r²SCAN gives tetragonal Ba2 Co1 Zn4 (#139) a unit cell volume (Z = 2) of 382.3 Å³.
PBEsol predicts that trigonal As1 Eu1 P1 Zn2 (#156) has a unit cell volume of 98.87 Å³, a number of atoms in the cell of 5 and a volume per atom of 19.77 Å³.
r²SCAN gives Sc2O2S (P-3m1) a unit cell volume of 67.60 Å³ and a number of atoms in the cell of 5.
LDA gives orthorhombic Ga1 La1 Ni4 (#65) a unit cell volume (12 atoms) of 166.0 Å³.
r²SCAN predicts that hexagonal YAlO3 (P63/mmc) has a unit cell volume of 117.6 Å³ and a number of atoms in the cell of 10.
r2SCAN+rVV10 predicts that rhombohedral I2 La2 Te1 (#166) has a conventional cell volume (hexagonal axes) of 581.2 Å³ and a number of atoms in the cell of 15.
PBEsol gives HfMo4N5 (C2/m) a unit cell volume of 206.6 Å³, a number of atoms in the cell of 20 and a volume per atom of 10.33 Å³.
r²SCAN gives orthorhombic Co1 Ga2 Ge1 Ni2 (#65) a volume of the conventional unit cell of 329.5 Å³ and a number of formula units Z of 4.
r2SCAN+rVV10 gives orthorhombic Cl6 In1 Sr2 Tl1 (#38) a volume of the conventional unit cell of 603.6 Å³ and a number of atoms in the cell of 20.
r2SCAN+rVV10 predicts that 1T-germanium ditelluride has a unit cell volume of 81.50 Å³ and a number of formula units Z of 1.
r2SCAN+rVV10 gives monoclinic C8H22N2O7 (#4) a volume of the unit cell (Z = 2) of 613.1 Å³ and a volume per atom of 7.860 Å³.
LDA predicts that trigonal C1 Cr1 Ta1 W1 (#156) has a unit cell volume (Z = 4) of 200.7 Å³ and a volume per atom of 12.54 Å³.
r²SCAN predicts that orthorhombic F1 H1 Mg1 (#46) has a unit-cell volume of 250.5 Å³, a number of formula units Z of 8 and a volume per atom of 10.44 Å³.
r²SCAN gives Hg2Mg2STe2Se (Amm2) a unit cell volume of 481.2 Å³ and a number of atoms in the cell of 16.
PBEsol predicts that monoclinic Ba2 Pb1 S1 Sr1 Te3 (#6) has a unit-cell volume (8 atoms) of 288.8 Å³.
r2SCAN+U gives monoclinic Ag3 Ni3 O8 Te1 (#12) a unit cell volume (30 atoms) of 390.0 Å³.